First-principles data

Zn3Au2CuPd6 in Cmmm by MACE-MPA-0 (machine-learned potential) => polycrystalline transverse sound velocity 1.955 km s⁻¹, elastic-constant Debye temperature TD 264.7 K
ZnNiY2 in P21/m by DFT-r2SCAN => average volume per atom 21.6 Å³/atom
SrSn(111)/strontium titanate (110) stack by r2SCAN+rVV10 (remark: this method failed a lab check: work of separation) => W_sep 1.39 J m⁻²
Rh2FeSe4 in C2/m by DFT-r2SCAN => average Bader charge of Fe 0.98 e, average Bader charge of Rh 0.31 e, average Bader charge of Se -0.40 e
zinc borate phosphate in Cm, hole transport by r2SCAN + spin-orbit coupling => Seebeck coefficient α for a doping density of 1e+18/cm³ at 600 K 754 μV K⁻¹, Seebeck coefficient α for a doping density of 1e+19/cm³ at 600 K 555 μV K⁻¹, Seebeck coefficient α for a doping density of 1e+20/cm³ at 600 K 357 μV K⁻¹, Seebeck coefficient α for a doping density of 1e+21/cm³ at 600 K 160 μV K⁻¹
SnAgTeSe4 in Imma by r2SCAN+rVV10 => EFG tensor eigenvalue Vzz for Ag 3.31 ×10²¹ V/m², quadrupole asymmetry parameter for silver 0.82, EFG tensor eigenvalue Vzz for Sn -2.10 ×10²¹ V/m², quadrupole asymmetry parameter for tin 0.72, EFG tensor eigenvalue Vzz for Te -24.2 ×10²¹ V/m², quadrupole asymmetry parameter for tellurium 0.36
Ga2Au2Ba in I4/mmm by DFT-PBEsol => elastic modulus C33 87.59 GPa, elastic modulus C44 30.94 GPa, polarization-averaged intraband plasma energy 5.356 eV, in-plane Drude plasma frequency 6.024 eV, free-carrier plasma energy in the c direction 3.673 eV, bulk resistivity × MFP, directional mean 11.85 10⁻¹⁶ Ω m²
TiHfCAs in P63mc by DFT-r2SCAN => imaginary dielectric function ε2 (interband only) at 3 eV 14, imaginary dielectric function ε2 (interband only) at 5 eV 11
CeRbTe2 in R-3m by DFT-HSE06 => theoretical band gap 2.27 eV
Ti2Pb2K2O7 in P-3 by DFT-r2SCAN => EFG tensor eigenvalue Vzz for Ti 3.65 ×10²¹ V/m², quadrupole asymmetry parameter for titanium 0.00, size of the Ti NMR quadrupolar coupling CQ 21.8 MHz, highest NQR transition frequency for Ti 4.67 MHz
ottemannite tin sesquisulfide, Sn 3d level, reference: white tin, in space group 141 by DFT-r2SCAN => BE relative to the VBM 485.76 eV, core-level binding energy shift 0.86 eV, ΔBE (initial-state contribution) -0.09 eV, final-state contribution to the core-level shift 0.95 eV
C12N2F10 in C2/c by r2SCAN+rVV10 => hole polaron level above the VBM 1.41 eV, self-trapping energy of the hole polaron 0.666 eV
CuGa3As2Te2 in P-4m2 by r2SCAN+rVV10 => elastic constant C11 121 GPa, elastic constant C12 26.7 GPa, elastic constant C13 49.4 GPa, elastic constant C33 98.9 GPa, elastic constant C44 45.7 GPa, elastic constant C66 24.4 GPa
NiTa7 in Pm-3 by DFT-r2SCAN => Poisson's ratio (Hill) 0.326, vL (polycrystal) 4.451 km s⁻¹, polycrystalline transverse sound velocity 2.264 km s⁻¹, elastic-constant Debye temperature TD 291.3 K
LaRbCs2Br6 in P21/c by r2SCAN+rVV10 => average Bader charge of Cs 0.86 e, average Bader charge of Rb 0.84 e, average Bader charge of La 2.02 e, average Bader charge of Br -0.76 e
In2SrP2 in P63/mmc by DFT-r2SCAN => magnetic moment per atom 0.00 Bohr magnetons per atom